With DFT-r2SCAN, we obtain for Na2LiBN2 (space group C2/m) a conduction-band effective mass of 0.52 m_e.
Calculations on tetragonal TaAgAu₂ (space group P4/mmm, No. 123) with DFT-r2SCAN yield an unscreened intraband plasma energy of 6.56 eV, a lowest principal unscreened plasma frequency of 5.46 eV, a ħω of the lowest plasmon of 11.58 eV, a −Re(ε)/Im(ε) at a wavelength of 633 nm of 0.69, a fraction of incident sunlight absorbed by an opaque specimen of 33 % and a VLT (10 nm film) of 33 %.
Calculations on the Ca₀.₅Pb₀.₅HfO₃/La₀.₅Bi₀.₅Lu₀.₅Y₀.₅O₃ interface grown on BaSnO₃(001) with a dielectric-dependent hybrid + spin-orbit coupling (remark: this method failed a lab check: barrier for electrons) yield a conduction band offset E_c(La₀.₅Bi₀.₅Lu₀.₅Y₀.₅O₃) − E_c(Ca₀.₅Pb₀.₅HfO₃) of -0.452 eV.
Calculations on tetragonal Nb₂Ni (space group I4/mcm, No. 140) with DFT-r2SCAN yield a T_c using a Morel–Anderson pseudopotential μ* of 0.10 of 8.1 K and a T_c using a Morel–Anderson pseudopotential μ* of 0.16 of 4.5 K.